{"compound": "monoclinic Sr-Mg-Al compound SrMgAl", "space_group": "C2/m, No. 12", "method": "r²SCAN", "Sr 4d partial density of states at the Fermi level per eV per Sr atom": 0.69, "Al 3p partial density of states at the Fermi level per eV per Al atom": 0.81}
{"compound": "hexagonal scandium zirconium copper telluride Sc3Zr3CuTe2", "space_group": "P-62m, No. 189", "method": "r²SCAN", "Sc 3d partial density of states at the Fermi level per eV per Sc atom": 0.95, "Zr 4d partial density of states at the Fermi level per eV per Zr atom": 1.34, "Cu 3d partial density of states at the Fermi level per eV per Cu atom": 0.39, "Te 5s partial density of states at the Fermi level per eV per Te atom": 0.008, "Te 5p partial density of states at the Fermi level per eV per Te atom": 0.083}
{"compound": "Rb3Ag2PdF9", "space_group": "P-3m1", "method": "r²SCAN", "Ag 4d partial density of states at the Fermi level per eV per Ag atom": 0.43, "Pd 4d partial density of states at the Fermi level per eV per Pd atom": 0.49, "F 2p partial density of states at the Fermi level per eV per F atom": 0.089}
{"compound": "hexagonal strontium gold germanide SrAuGe", "space_group": "P6_3/mmc, No. 194", "method": "r²SCAN", "Sr 4d partial density of states at the Fermi level per eV per Sr atom": 0.33, "Au 5d partial density of states at the Fermi level per eV per Au atom": 0.15, "Ge 4s partial density of states at the Fermi level per eV per Ge atom": 0.027, "Ge 4p partial density of states at the Fermi level per eV per Ge atom": 0.88}